DFT results

amorphous GeO2, Ir on Ge's site by DFT-HSE06 (remark: this method missed its lab check; a learned potential made the glass) -> standard deviation over sites of the vertical level above valence band (charge +1 to 0) 0.40 eV, standard deviation over sites of the vertical level above valence band (charge 0 to +1) 0.48 eV, standard deviation over sites of the vertical level above valence band (charge 0 to -1) 0.24 eV, standard deviation over sites of the vertical level above valence band (charge -1 to 0) 0.73 eV, standard deviation over sites of the vertical level above valence band (charge -2 to -1) 0.84 eV
MgSr$_4$Ba$_5$ in P4/mmm, (101)-oriented surface, 12.9 Å thick by DFT-r2SCAN -> surface energy 0.4 J/m²
barium zinc fluoride in Cmc2$_1$, electron carriers by HSE06 + SOC -> Seebeck coefficient at 300 K (doping 1e+18 per cm³) -409 μV/K, Seebeck coefficient at 300 K (doping 1e+19 per cm³) -217 μV/K, Seebeck coefficient at 300 K (doping 1e+20 per cm³) -71 μV/K
Ca6MnO8 in Fm-3m, at 600 K by r2SCAN+U -> lattice thermal conductivity 4.8 W/(m K), isotopically pure lattice thermal conductivity 4.9 W/(m K), lattice thermal conductivity in 100 nm grains 3.7 W/(m K), lattice thermal diffusivity 1.7 mm²/s, isochoric heat capacity 2.85 MJ/(m³ K), heat capacity weighted anharmonic linewidth percent of frequency 3.6
AlAuCa in P4/nmm by DFT-r2SCAN -> mean Bader charge (Ca) 1.38 e, mean Bader charge (Au) -2.89 e, mean Bader charge (Al) 1.51 e
ZnSnTeO6 in P-31c by r2SCAN shifted to the HSE06 gap -> calculated onset above band gap 0.39 eV, onset of direct absorption at 10 per μm 4.57 eV, direct absorption at 589 nm 0.00 per μm, efficiency of an ideal solar cell 0.5 μm thick by direct absorption 5.3 %
OsAcNaO$_6$ in P312 by DFT-r2SCAN -> calculated least direct gap 1.35 eV, calculated band gap with spin-orbit coupling 1.25 eV
FePr$_2$BaS$_5$ in I4/mcm by r2SCAN+U (remark: has imaginary modes; without LO-TO splitting) -> highest zone-center phonon frequency 372 cm⁻¹